DFT results

Calculations on ZnS (F-43m, cubic) (temperature: 300, grain: 20) with Boltzmann equation in PET-MAD, on a structure that the potential relaxed and DFT didn't yield a ratio of coherences' conductivity κ_C to total lattice thermal conductivity at 300 K (Boltzmann equation, machine-learned force field) of 1.20 %, a relative contribution of four-phonon processes to the scattering of heat-carrying modes at 300 K, from the Boltzmann transport equation with a machine-learned potential of 23.5 %, a κ-weighted median phonon MFP (MLIP, BTE, 300 K) of 418.1 nm, a phonon thermal conductivity along a at 300 K from the BTE with MLIP force constants of 44.39 W/m·K, a b-axis lattice thermal conductivity at 300 K (machine-learned interatomic potential, phonon BTE) of 44.39 W/m·K and a c-axis phonon thermal conductivity κ_ph at T = 300 K (Boltzmann transport equation, MLFF) of 44.39 W/m·K. In experiments on it, the thermal conductivity is 26.6 W/(m K) (sphalerite, single crystal, 273 K) and the thermal conductivity is 0.27 W/(cm K) (cubic, 300 K). Calculations on PdGeSe (Pca21, orthorhombic) (temperature: 300, grain: 50) with Boltzmann equation in PET-MAD, on a structure that the potential relaxed and DFT didn't yield a ratio of coherences' conductivity κ_C to total lattice thermal conductivity at 300 K (Boltzmann equation, machine-learned force field) of 0.82 %, a relative contribution of four-phonon processes to the scattering of heat-carrying modes at 300 K, from the Boltzmann transport equation with a machine-learned potential of 3.7 %, a κ-weighted median phonon MFP (MLIP, BTE, 300 K) of 60.6 nm, a phonon thermal conductivity along a at 300 K from the BTE with MLIP force constants of 11.96 W/m·K, a b-axis lattice thermal conductivity at 300 K (machine-learned interatomic potential, phonon BTE) of 9.90 W/m·K and a c-axis phonon thermal conductivity κ_ph at T = 300 K (Boltzmann transport equation, MLFF) of 13.20 W/m·K. With Boltzmann equation in PET-MAD, on a structure that the potential relaxed and DFT didn't, we obtain for MgAl2O4 spinel (temperature: 300) a ratio of coherences' conductivity κ_C to total lattice thermal conductivity at 300 K (Boltzmann equation, machine-learned force field) of 3.40 %, a relative contribution of four-phonon processes to the scattering of heat-carrying modes at 300 K, from the Boltzmann transport equation with a machine-learned potential of 2.6 %, a κ-weighted median phonon MFP (MLIP, BTE, 300 K) of 68.9 nm, a phonon thermal conductivity along a at 300 K from the BTE with MLIP force constants of 33.57 W/m·K, a b-axis lattice thermal conductivity at 300 K (machine-learned interatomic potential, phonon BTE) of 33.57 W/m·K and a c-axis phonon thermal conductivity κ_ph at T = 300 K (Boltzmann transport equation, MLFF) of 33.57 W/m·K. In the lab, MgAl2O4 (Fd-3m) shows a thermal conductivity of 14.6 W/(m K) (spinel, 298 K) and a thermal conductivity of 15 W/(m K) (ceramic). Calculations on ZnAlAsSe (R3m, rhombohedral) (temperature: 300, grain: 20) with Boltzmann equation in PET-MAD, on a structure that the potential relaxed and DFT didn't yield a ratio of coherences' conductivity κ_C to total lattice thermal conductivity at 300 K (Boltzmann equation, machine-learned force field) of 0.36 %, a relative contribution of four-phonon processes to the scattering of heat-carrying modes at 300 K, from the Boltzmann transport equation with a machine-learned potential of 12.4 %, a κ-weighted median phonon MFP (MLIP, BTE, 300 K) of 104.1 nm, a phonon thermal conductivity along a at 300 K from the BTE with MLIP force constants of 20.04 W/m·K, a b-axis lattice thermal conductivity at 300 K (machine-learned interatomic potential, phonon BTE) of 20.04 W/m·K and a c-axis phonon thermal conductivity κ_ph at T = 300 K (Boltzmann transport equation, MLFF) of 17.06 W/m·K. With Boltzmann equation in PET-MAD, on a structure that the potential relaxed and DFT didn't, we obtain for CsTlZnSiTe4 (C2/c, monoclinic) (temperature: 300) a ratio of coherences' conductivity κ_C to total lattice thermal conductivity at 300 K (Boltzmann equation, machine-learned force field) of 49.16 %, a relative contribution of four-phonon processes to the scattering of heat-carrying modes at 300 K, from the Boltzmann transport equation with a machine-learned potential of 13.6 %, a κ-weighted median phonon MFP (MLIP, BTE, 300 K) of 4.8 nm, a phonon thermal conductivity along a at 300 K from the BTE with MLIP force constants of 0.25 W/m·K, a b-axis lattice thermal conductivity at 300 K (machine-learned interatomic potential, phonon BTE) of 0.23 W/m·K and a c-axis phonon thermal conductivity κ_ph at T = 300 K (Boltzmann transport equation, MLFF) of 0.18 W/m·K.